DFT results

Compound, Space group, Case, Theory, Remark, Result, measured
SrLa14Mg, "P4/mmm, #123", -, r2SCAN, -, energy above hull 58 meV/atom; cohesive energy 3.62 eV/atom; states at Fermi level 1.34 per eV per atom; unenhanced Sommerfeld coefficient 50.6 mJ/(mol K²); density 5.79 g/cm³, -
Ti5Se4, "I4/m, #87", -, PBEsol+DMFT, -, electronic heat capacity coefficient γ 22.698 mJ/(mol K²), -
Ca5Au2Sb5, "C2/m, #12", -, r2SCAN+rVV10, -, energy above hull 53 meV/atom; cohesive energy 3.67 eV/atom; states at Fermi level 0.31 per eV per atom; unenhanced Sommerfeld coefficient 8.6 mJ/(mol K²); density 6.08 g/cm³; formation energy with spin-orbit coupling -0.950 eV/atom, -
Al2W3N6, Cm, -, "r2SCAN, harmonic", -, ratio of the lowest phonon gap's upper edge to its lower (1 if there is no gap) by r2SCAN 1; zero-point energy by r2SCAN 86.8 meV per atom; vibrational entropy at 298 K by r2SCAN 143 J/(mol K), -
Ca2Rh2Zn, "C2/c, #15", -, PBEsol+DMFT, -, electronic heat capacity coefficient γ 6.715 mJ/(mol K²), -
Ti6CO2, Pnnm, "(001) surface, 8.9 Å film", PBEsol+DMFT, -, electronic heat capacity coefficient γ 26.208 mJ/(mol K²), -
cobaltite (CoAsS), -, -, r2SCAN, -, isochoric heat capacity (50 K) 6.0 J/(mol K); isochoric heat capacity (100 K) 27.3 J/(mol K); isochoric heat capacity (200 K) 54.9 J/(mol K); isochoric heat capacity (298 K) 64.5 J/(mol K); isochoric heat capacity (600 K) 72.0 J/(mol K); isochoric heat capacity (1000 K) 73.8 J/(mol K), "heat capacity 68.7 J/(mol K) (283 to 373 K, mean over range)"
HfTiZn4Al6, "I-42m, #121", -, PBEsol+DMFT, -, electronic heat capacity coefficient γ 11.35 mJ/(mol K²), -
Sr2CuZn6Al, "R-3m, #166", -, r2SCAN, -, energy above hull 78 meV/atom; cohesive energy 2.19 eV/atom; states at Fermi level 0.47 per eV per atom; unenhanced Sommerfeld coefficient 11.0 mJ/(mol K²); density 5.32 g/cm³, -
ScRh2Sn, "P4/mmm, #123", -, r2SCAN, -, energy above hull 63 meV/atom; cohesive energy 5.42 eV/atom; states at Fermi level 0.43 per eV per atom; unenhanced Sommerfeld coefficient 4.08 mJ/(mol K²); density 9.30 g/cm³; formation energy with spin-orbit coupling -0.874 eV/atom, -
Y5Ga2Sn, "I4/mcm, #140", -, r2SCAN, -, energy above hull 0.0 meV/atom; cohesive energy 4.39 eV/atom; states at Fermi level 0.62 per eV per atom; unenhanced Sommerfeld coefficient 11.68 mJ/(mol K²); density 5.46 g/cm³; formation energy with spin-orbit coupling -0.703 eV/atom, -
GeF2, "P212121, #19", -, r2SCAN+rVV10, -, vibrational entropy (50 K) 13.2 J/(mol K); vibrational entropy (100 K) 34.8 J/(mol K); vibrational entropy (200 K) 70.2 J/(mol K); vibrational entropy (298 K) 95.4 J/(mol K); vibrational entropy (600 K) 144.3 J/(mol K); vibrational entropy (1000 K) 181.8 J/(mol K), standard entropy 84.098 J/(mol K) (298 K)
Mn2SnS6, "C2/m, #12", -, r2SCAN+rVV10, -, isochoric heat capacity (50 K) 34.2 J/(mol K); isochoric heat capacity (100 K) 99.9 J/(mol K); isochoric heat capacity (200 K) 174.6 J/(mol K); isochoric heat capacity (298 K) 199.8 J/(mol K); isochoric heat capacity (600 K) 217.8 J/(mol K); isochoric heat capacity (1000 K) 222.3 J/(mol K), -
amorphous Si66Ba34 oxide, -, -, r2SCAN+rVV10, a learned potential made the glass, vibrational entropy at 300 K 2.31 k_B per atom; zero-point energy 87.4 meV/atom, -
Hf3NbRu2, "P4/mmm, #123", -, r2SCAN, -, energy above hull 39 meV/atom; cohesive energy 6.89 eV/atom; states at Fermi level 0.63 per eV per atom; unenhanced Sommerfeld coefficient 8.88 mJ/(mol K²); density 12.86 g/cm³; formation energy with spin-orbit coupling -0.545 eV/atom, -
LaCuMnSe3, "P21/m, #11", -, r2SCAN, -, vibrational entropy (50 K) 31.8 J/(mol K); vibrational entropy (100 K) 94.8 J/(mol K); vibrational entropy (200 K) 184.2 J/(mol K); vibrational entropy (298 K) 240.6 J/(mol K); vibrational entropy (600 K) 343.8 J/(mol K); vibrational entropy (1000 K) 419.4 J/(mol K), -